Calculated properties

r²SCAN+SOC gives WVSi4 (space group P4/nmm) a cell volume V (12 atoms) of 156.0 Å³.

DFT (r2SCAN) predicts that scheelite-type PbMoO4 has a cell volume V of 359.0 Å³ and a number of formula units Z of 4.

DFT (r2SCAN) predicts that orthorhombic BaRhCoSnSi (space group Imm2) has a unit cell volume of 219.0 Å³ and a number of atoms in the cell of 10.

DFT (r2SCAN) gives Pt3Ti2CuAl6 (space group Cmmm) a unit cell volume (24 atoms) of 350.9 Å³ and a volume per atom of 14.62 Å³.

r²SCAN+U predicts that orthorhombic RaCr2VO6 (space group Cmc2_1) has a volume of the unit cell of 579.2 Å³ and a number of atoms in the cell of 40.

DFT (r2SCAN) predicts that trigonal Ni2CoS3 (space group P3m1) has a volume of the unit cell (6 atoms) of 98.52 Å³.

SOGGA gives mitrofanovite Pt3Te4 a cell volume V (hexagonal axes) of 475.5 Å³ and a number of formula units Z of 3.

DFT (PBEsol) predicts that monoclinic MgCd2Zn3O6 (space group Cm) has a unit-cell volume of 316.6 Å³, a number of atoms in the cell of 24 and a volume per atom of 13.19 Å³.

PET-OMat-S (machine-learned potential) gives orthorhombic Li2InNiF8 (space group Cmmm) a unit cell volume of 280.9 Å³ and a number of formula units Z of 2.

PET-MAD-S 1.6 (machine-learned potential) gives orthorhombic GaAlBAs3 (space group Imm2) a unit cell volume (12 atoms) of 235.2 Å³.

r²SCAN+rVV10 predicts that hexagonal RbPdHg3 (space group P6_3/mmc) has a conventional cell volume of 263.2 Å³ and a number of formula units Z of 2.

DFT (r2SCAN) predicts that tetragonal Y2Ni4InSi3 (space group P-4m2) has a unit cell volume of 157.4 Å³, a number of atoms in the cell of 10 and a volume per atom of 15.74 Å³.